DFT results

r2SCAN+D3(BJ) gives Ag2TeI6 [R-3] a directional harmonic mean hole mass ⟨1/mh*⟩⁻¹ of 0.799 m_0, an isotropic shear modulus μ (Hill approximation) of 7.81 GPa, a Young's modulus (Voigt–Reuss–Hill average) of 20.29 GPa, a single-crystal elastic constant C11 of 35.15 GPa and a single-crystal elastic constant C12 of 14.89 GPa.

r2SCAN+D3(BJ) predicts that ordered SnS0.5Se1.5 [Cm, monoclinic] has a directional harmonic mean hole mass ⟨1/mh*⟩⁻¹ of 0.492 m_0.

AM05+U+SOC predicts that Cs2UI2Br4 [I4/mmm, tetragonal] has a directional harmonic mean hole mass ⟨1/mh*⟩⁻¹ of 0.969 m_0, a maximum spin magnetic moment on a single atom of 1.537 μB and a largest single-atom μ_orb (magnitude) of 2.341 μB.

GGA-PBEsol predicts that ScSbCr2O6 [R3] (remark: not the ground state) has a directional harmonic mean hole mass ⟨1/mh*⟩⁻¹ of 3.308 m_0.

GGA-PBEsol predicts that RbK2Cu3Bi2 [R-3m] has a directional harmonic mean hole mass ⟨1/mh*⟩⁻¹ of 0.506 m_0, an isotropic shear modulus μ (Hill approximation) of 11.26 GPa, a Young's modulus (Voigt–Reuss–Hill average) of 28.54 GPa, a single-crystal elastic constant C11 of 34.58 GPa and a single-crystal elastic constant C12 of 13.48 GPa.

TASK predicts that ordered Pb2Hg0.5Zn0.5Te3 [P3m1, trigonal] has a directional harmonic mean hole mass ⟨1/mh*⟩⁻¹ of 0.583 m_0.

r2SCAN+rVV10 predicts that C6H2Cl2N2O [P212121, orthorhombic] (keeping the C6H2Br2N2O lattice) (remark: doubtful) has a directional harmonic mean hole mass ⟨1/mh*⟩⁻¹ of 8.075 m_0.

r2SCAN+rVV10 predicts that AgNiRhCl6 [P-31m, trigonal] has a directional harmonic mean hole mass ⟨1/mh*⟩⁻¹ of 1.267 m_0 and a maximum spin magnetic moment on a single atom of 1.557 μB.

TM predicts that KCdSb [P63/mmc, hexagonal] has a directional harmonic mean hole mass ⟨1/mh*⟩⁻¹ of 0.075 m_0.

HLE17 gives ordered Ba0.5Sr0.5F2 [P4/mmm, tetragonal] (superlattice period 1 + 1) (remark: doubtful) a directional harmonic mean hole mass ⟨1/mh*⟩⁻¹ of 3.832 m_0.

r²SCAN predicts that ordered Sc0.5Ga0.25Al0.25N [P4/mmm, tetragonal] has a directional harmonic mean hole mass ⟨1/mh*⟩⁻¹ of 0.306 m_0.

TM gives Rb2TlInO4 [P2/m, monoclinic] (remark: doubtful) a directional harmonic mean hole mass ⟨1/mh*⟩⁻¹ of 1.240 m_0.